{"formula": "HP3-S2Si", "case": "T = 600 K", "xc": "DFT (r2SCAN)", "κ_L,a [W/m·K]": 6.2, "b-direction phonon thermal conductivity k_ph [W/m·K]": 6.2, "lattice thermal conductivity along [001] [W/m·K]": 7.5}